First-principles data

HSE06+SOC gives electrons in Ba3Bi2Te2S4 [R-3m] a Seebeck coefficient at 600 K (doping 1e+18 per cm³) of -286 μV/K, a Seebeck coefficient at 600 K (doping 1e+19 per cm³) of -171 μV/K and a Seebeck coefficient at 600 K (doping 1e+20 per cm³) of -57 μV/K.

HSE06+SOC predicts that conduction-band electrons in KVO2(SeO4)·3H2O [No. 4] has a Seebeck coefficient at 600 K (doping 1e+18 per cm³) of -779 μV/K, a Seebeck coefficient at 600 K (doping 1e+19 per cm³) of -581 μV/K, a Seebeck coefficient at 600 K (doping 1e+20 per cm³) of -382 μV/K and a Seebeck coefficient at 600 K (doping 1e+21 per cm³) of -182 μV/K.

HSE06+SOC predicts that holes in Al2PbS4 [No. 66] has a Seebeck coefficient at 600 K (doping 1e+18 per cm³) of 703 μV/K, a Seebeck coefficient at 600 K (doping 1e+19 per cm³) of 505 μV/K, a Seebeck coefficient at 600 K (doping 1e+20 per cm³) of 308 μV/K and a Seebeck coefficient at 600 K (doping 1e+21 per cm³) of 125 μV/K.

HSE06+SOC predicts that holes in Sn5Rh6B2 [No. 189] has a Seebeck coefficient at 600 K (doping 1e+18 per cm³) of 6 μV/K, a Seebeck coefficient at 600 K (doping 1e+19 per cm³) of 6 μV/K, a Seebeck coefficient at 600 K (doping 1e+20 per cm³) of 6 μV/K and a Seebeck coefficient at 600 K (doping 1e+21 per cm³) of 8 μV/K.

r²SCAN+SOC predicts that holes in FeSi-type rhodium germanide (remark: The undoped crystal's own electrons and holes change the coefficient by 10 μV/K or more up to 10²¹ per cm³ at 300 K, up to 10²¹ at 600 K and up to 10²¹ at 900 K, and the second set's often at heavier doping and lower temperature too. Those values hang on the overlap, and on giving electrons and holes the same relaxation time. HSE06 gives these bands no gap) has a Seebeck coefficient at 600 K (doping 1e+18 per cm³) of 29 μV/K, a Seebeck coefficient at 600 K (doping 1e+19 per cm³) of 30 μV/K, a Seebeck coefficient at 600 K (doping 1e+20 per cm³) of 33 μV/K and a Seebeck coefficient at 600 K (doping 1e+21 per cm³) of 52 μV/K.

HSE06+SOC gives conduction-band electrons in Ca3B2S6 [No. 15] a Seebeck coefficient at 600 K (doping 1e+18 per cm³) of -714 μV/K, a Seebeck coefficient at 600 K (doping 1e+19 per cm³) of -516 μV/K, a Seebeck coefficient at 600 K (doping 1e+20 per cm³) of -319 μV/K and a Seebeck coefficient at 600 K (doping 1e+21 per cm³) of -132 μV/K.

r²SCAN+SOC predicts that holes in CdUO4 [Cmmm] (remark: The holes are so heavy that they may hop rather than move in bands, which the calculation assumes) has a Seebeck coefficient at 600 K (doping 1e+18 per cm³) of 820 μV/K, a Seebeck coefficient at 600 K (doping 1e+19 per cm³) of 621 μV/K, a Seebeck coefficient at 600 K (doping 1e+20 per cm³) of 423 μV/K and a Seebeck coefficient at 600 K (doping 1e+21 per cm³) of 223 μV/K.

r²SCAN+SOC gives electrons in Ca2GeS3 [Immm] a Seebeck coefficient at 600 K (doping 1e+18 per cm³) of -600 μV/K, a Seebeck coefficient at 600 K (doping 1e+19 per cm³) of -402 μV/K, a Seebeck coefficient at 600 K (doping 1e+20 per cm³) of -209 μV/K and a Seebeck coefficient at 600 K (doping 1e+21 per cm³) of -70 μV/K.

r²SCAN+SOC predicts that conduction-band electrons in La3SbN2 [No. 59] (remark: The undoped crystal's own electrons and holes change the coefficient by 10 μV/K or more up to 10¹⁸ per cm³ at 300 K, up to 10¹⁹ at 600 K and up to 10²⁰ at 900 K, and the second set's often at heavier doping and lower temperature too. Those values, of which some even have their sign reversed, hang on the gap, and on giving electrons and holes the same relaxation time. r2SCAN usually makes a gap too narrow. HSE06 gives these bands a gap of 0.25 eV) has a Seebeck coefficient at 600 K (doping 1e+18 per cm³) of -11 μV/K, a Seebeck coefficient at 600 K (doping 1e+19 per cm³) of -144 μV/K and a Seebeck coefficient at 600 K (doping 1e+20 per cm³) of -106 μV/K.

HSE06+SOC predicts that electrons in Ba5TeSe4 [Immm] has a Seebeck coefficient at 600 K (doping 1e+18 per cm³) of -581 μV/K, a Seebeck coefficient at 600 K (doping 1e+19 per cm³) of -384 μV/K, a Seebeck coefficient at 600 K (doping 1e+20 per cm³) of -196 μV/K and a Seebeck coefficient at 600 K (doping 1e+21 per cm³) of -63 μV/K.

HSE06+SOC predicts that holes in BeZnO2 [No. 122] has a Seebeck coefficient at 600 K (doping 1e+18 per cm³) of 790 μV/K, a Seebeck coefficient at 600 K (doping 1e+19 per cm³) of 592 μV/K, a Seebeck coefficient at 600 K (doping 1e+20 per cm³) of 397 μV/K and a Seebeck coefficient at 600 K (doping 1e+21 per cm³) of 219 μV/K.

HSE06+SOC predicts that holes in Sr3Al3TaSi2O14 [P321] has a Seebeck coefficient at 600 K (doping 1e+18 per cm³) of 781 μV/K, a Seebeck coefficient at 600 K (doping 1e+19 per cm³) of 582 μV/K, a Seebeck coefficient at 600 K (doping 1e+20 per cm³) of 383 μV/K and a Seebeck coefficient at 600 K (doping 1e+21 per cm³) of 182 μV/K.